First-principles data

C<sub>14</sub>H<sub>14</sub>O<sub>5</sub> (P-1) | r²SCAN+rVV10 | E<sub>hull</sub> 214 meV per atom | E<sub>coh</sub> per atom 5.00 eV atom⁻¹ | mass per unit volume 1.54 g/cm^3
Fe<sub>3</sub>Co<sub>5</sub> (I4mm) | r²SCAN | volume-normalised absorption cross-section of a small spherical particle in water over 400–700 nm 15 μm²/μm³ | volume-normalised absorption cross-section of a small spherical particle in water over 700–1350 nm 5.5 μm²/μm³